monoclinic B8 Nd2 O15 (space group P2/c) was studied in r²SCAN, where its Nd 5d orbital occupancy per atom equals 1.1, its centroid of the occupied Nd 5d PDOS (E_VBM = 0) equals -2.83 eV, its B 2p orbital occupancy per atom equals 1.1, its centroid of the occupied B 2p PDOS (E_VBM = 0) equals -6.09 eV, its O 2p orbital occupancy per atom equals 4.9 and its centroid of the occupied O 2p PDOS (E_VBM = 0) equals -3.53 eV.
orthorhombic Pd5 Pt1 Sn2 (space group Pbam) was studied in r²SCAN, where its Sn 5p orbital occupancy per atom equals 2.4 and its barycentre of the filled part of the Sn 5p band referenced to the Fermi energy equals -4.35 eV.
cubic Cu4 Ga1 Zr1 (space group F-43m) was studied in r²SCAN, where its Zr 4d orbital occupancy per atom equals 3.2, its barycentre of the filled part of the Zr 4d band referenced to the Fermi energy equals -3.18 eV, its Cu 3d orbital occupancy per atom equals 9.7, its barycentre of the filled part of the Cu 3d band referenced to the Fermi energy equals -3.94 eV, its Ga 4s orbital occupancy per atom equals 1.2 and its barycentre of the filled part of the Ga 4s band referenced to the Fermi energy equals -7.51 eV.
Within r²SCAN, trigonal As1 Mg1 O6 Rh1 (space group P-31c) is found to have an O 2p orbital occupancy per atom of 4.9 and a centroid of the occupied O 2p PDOS (E_VBM = 0) of -3.58 eV.
orthorhombic As2 Bi2 Ti5 (space group Cmce) was studied in r²SCAN, where its Ti 3d orbital occupancy per atom equals 3.0, its barycentre of the filled part of the Ti 3d band referenced to the Fermi energy equals -1.85 eV, its Bi 6s orbital occupancy per atom equals 1.7, its barycentre of the filled part of the Bi 6s band referenced to the Fermi energy equals -11.59 eV, its Bi 6p orbital occupancy per atom equals 3.8 and its barycentre of the filled part of the Bi 6p band referenced to the Fermi energy equals -3.22 eV.
orthorhombic Pd1 Sn1 Sr1 (space group Pnma) was studied in r²SCAN, where its Pd 4d orbital occupancy per atom equals 9.5, its barycentre of the filled part of the Pd 4d band referenced to the Fermi energy equals -3.03 eV, its Sn 5s orbital occupancy per atom equals 1.6, its barycentre of the filled part of the Sn 5s band referenced to the Fermi energy equals -7.40 eV, its Sn 5p orbital occupancy per atom equals 3.2 and its barycentre of the filled part of the Sn 5p band referenced to the Fermi energy equals -2.33 eV.
orthorhombic Ca1 Ga1 Mg14 (space group Amm2) was studied in r²SCAN, where its Ga 4s orbital occupancy per atom equals 1.8, its barycentre of the filled part of the Ga 4s band referenced to the Fermi energy equals -5.92 eV, its Ga 4p orbital occupancy per atom equals 3.6 and its barycentre of the filled part of the Ga 4p band referenced to the Fermi energy equals -2.18 eV.
monoclinic Hf1 K3 Pu2 Se6 (space group C2/m) was studied in r2SCAN+rVV10, where its K 3p orbital occupancy per atom equals 6.0, its barycentre of the filled part of the K 3p band referenced to the Fermi energy equals -15.31 eV, its Pu 6d orbital occupancy per atom equals 1.9, its Pu 5f orbital occupancy per atom equals 5.5, its barycentre of the filled part of the Pu 5f band referenced to the Fermi energy equals -0.94 eV and its Hf 5d orbital occupancy per atom equals 2.6.
Within r²SCAN, tetragonal Al2 Ca1 Pd1 Pt1 (space group P4/nmm) is found to have a Pd 4d orbital occupancy per atom of 9.4, a barycentre of the filled part of the Pd 4d band referenced to the Fermi energy of -3.77 eV, a Pt 5d orbital occupancy per atom of 9.2, a barycentre of the filled part of the Pt 5d band referenced to the Fermi energy of -3.96 eV, an Al 3p orbital occupancy per atom of 2.3 and a barycentre of the filled part of the Al 3p band referenced to the Fermi energy of -3.26 eV.
Within r²SCAN, tetragonal Ba1 Cu5 P2 Pd1 (space group P4/mmm) is found to have a P 3p orbital occupancy per atom of 4.4 and a barycentre of the filled part of the P 3p band referenced to the Fermi energy of -3.66 eV.
monoclinic Al2 Ba2 Co1 F14 Mn1 (space group C2/c) was studied in r2SCAN+U, where its Al 3p orbital occupancy per atom equals 0.5, its centroid of the occupied Al 3p PDOS (E_VBM = 0) equals -5.35 eV, its F 2p orbital occupancy per atom equals 5.7 and its centroid of the occupied F 2p PDOS (E_VBM = 0) equals -3.96 eV.
Ho2Be2GeO7 (space group P-421m) was studied in r²SCAN, where its Ho 5d orbital occupancy per atom equals 1.1, its centroid of the occupied Ho 5d PDOS (E_VBM = 0) equals -2.28 eV, its Ge 4s orbital occupancy per atom equals 0.5, its centroid of the occupied Ge 4s PDOS (E_VBM = 0) equals -7.14 eV, its Ge 4p orbital occupancy per atom equals 1.0 and its centroid of the occupied Ge 4p PDOS (E_VBM = 0) equals -4.31 eV.